indium thioiodide (InSI) (P21/c) by r2SCAN+rVV10 => total magnetic moment per atom 0.00 μB/atom